| Formula | Symmetry | Case | Method | Remark | Result |
|---|---|---|---|---|---|
| zirconium zinc antimonide (ZrZnSb$_2$) | Amm2 | - | r2SCAN | - | electronic density of states at the Fermi level N(E$_F$) 0.53 per eV per atom |
| Ba3InGe | Fmmm | - | r2SCAN | - | Ge 4s PDOS per atom integrated over occupied states 1.8; Ge 4s-band center vs. E$_F$ (occupied states) -7.32 eV; Ge 4p PDOS per atom integrated over occupied states 4.1; Ge 4p-band center vs. E$_F$ (occupied states) -1.07 eV |
| indium gallium zinc oxide (InGaZnO$_4$) | P2/m | tin-vacancy pair (Sn$_{Ga}$–V$_{Zn}$), ordered arrangement of the alloy atoms | HSE06 | the host may rearrange around v_Zn(0) | complex binding energy (positive means attraction) for neutral pair from neutral constituents 2.50 eV |
| Sc4IrAg3 | P4/mmm | - | r2SCAN | - | Sc–Ir nearest-neighbor distance 2.81 Å; Sc–Ag nearest-neighbor distance 2.93 Å |
| HgGaS2 | I4/mcm | - | r2SCAN | - | DOS within ~0.2 eV of E$_F$ 0.287 states/eV per atom |
| Ca-Pd-Au compound Ca$_4$PdAu$_2$ | R-3m | - | r2SCAN | - | Ca–Au nearest-neighbor distance 3.07 Å; Ca–Pd nearest-neighbor distance 3.07 Å |
| Ni5PbGe | P4/mmm | - | LDA | - | calculated energy gap 0.0 eV |
| tantalum manganese silicide (Ta$_2$Mn$_3$Si) | P6$_3$/mmc | - | r2SCAN | not an altermagnet | transport spin polarization for the optimal current direction 0.00 %; maximal altermagnetic spin-splitting energy 0.00 eV; average altermagnetic spin splitting 0.000 eV |